formula & symmetry & method & result \\
\hline
TiTaNi$_2$Si$_4$ & P2/m, #10 & PBE & unit-cell volume (8 atoms) 110.0 Å³ \\
CsAlTiO$_4$ & F-43m, #216 & HSE06 & unit-cell volume (28 atoms) 549.9 Å³ \\
SnPbSb$_2$O$_4$Cl$_2$ & Amm2, #38 & LDA & unit-cell volume 350.6 Å³; number of formula units Z 2 \\
LuCu$_2$O$_4$ & I4$_1$/a, #88 & r²SCAN & unit-cell volume 294.3 Å³; number of atoms in the cell 28; volume per atom 10.51 Å³ \\
CsLi$_2$Sb & Fm-3m, #225 & r²SCAN & unit-cell volume (16 atoms) 455.3 Å³ \\
Ba2GeSe4 & P21/m & r²SCAN+rVV10 & unit-cell volume 431.1 Å³; number of formula units Z 2; volume per atom 30.79 Å³ \\
WPt3 & P-3m1 & r²SCAN & unit-cell volume 123.4 Å³; number of formula units Z 2; volume per atom 15.43 Å³ \\
Nb4Fe4SbAs3 & P-43m & PBEsol & unit-cell volume 185.4 Å³; number of formula units Z 1; volume per atom 15.45 Å³ \\